DFT results

Task: estimate the BLYP result for AsOScZn (space group R3̄m).
Answer: cell volume (hexagonal axes) 398.9 Å³, number of atoms in the cell 24 and volume per atom 16.62 Å³

Q: What does HSE06+D3 give for CS₁₄ (space group R3̄m)?
A: The volume of the conventional unit cell (hexagonal axes) is 1255 Å³ and the number of formula units Z is 3.

Task: estimate the DFT-r2SCAN result for the sodium cobalt oxide Na₄CoO₄ (space group Cmcm).
Answer: cell volume V (36 atoms) 491.8 Å³

Task: estimate the HISS result for ordered ZnS₀.₂₅Se₀.₅Te₀.₂₅ (space group Pmm2).
Answer: volume of the unit cell (8 atoms) 185.9 Å³

Q: What does DFT-PBEsol give for orthorhombic tungsten diphosphide?
A: The volume of the unit cell (12 atoms) is 173.7 Å³.

Task: estimate the DFT-PBE result for cubic perovskite lithium tantalate.
Answer: unit cell volume (5 atoms) 61.72 Å³ and volume per atom 12.34 Å³

Task: estimate the PET-OMat-S (machine-learned potential) result for the indium gallium aluminum arsenide InGa₄Al₂As₇ (space group R3m).
Answer: unit cell volume (hexagonal axes, Z = 3) 1030 Å³

Q: What does PET-OMAD-S (machine-learned potential) give for CGe₃Si₄ (space group Pm)?
A: The unit-cell volume (Z = 1) is 144.8 Å³ and the volume per atom is 18.11 Å³.

Task: estimate the PET-OMAD-S (machine-learned potential) result for L12 InPt₃.
Answer: unit cell volume (4 atoms) 63.59 Å³ and volume per atom 15.90 Å³

Task: estimate the r2SCAN+rVV10 result for intermetallic MgPdIn (space group I4mm).
Answer: unit cell volume 106.7 Å³ and number of formula units Z 2

Task: estimate the DFT-PBEsol result for BrCl₃Li₂Zn (space group Cm).
Answer: unit cell volume 329.2 Å³ and number of formula units Z 2

Q: What does r2SCANh give for the zirconium tin oxide ZrSn₁₅O₃₂ (space group Fmmm)?
A: The unit-cell volume (Z = 4) is 2306 Å³.

Q: What does DFT-r2SCAN give for intermetallic V₂Ru₃In (space group P4/mmm)?
A: The volume of the conventional unit cell is 86.82 Å³ and the number of atoms in the cell is 6.

Q: What does DFT-PBEsol give for intermetallic Ir₃Co₄Pt (space group P4mm)?
A: The unit-cell volume is 99.31 Å³, the number of formula units Z is 1 and the volume per atom is 12.41 Å³.

Q: What does PET-OMAD-S (machine-learned potential) give for the zirconium tungsten nitride ZrWN₂ (space group P6̄m2)?
A: The unit cell volume is 50.20 Å³ and the number of atoms in the cell is 4.

Task: estimate the DFT-PBEsol result for intermetallic VCrFe₄ (space group F4̄3m) (remark: doubtful).
Answer: conventional cell volume 267.9 Å³ and number of formula units Z 4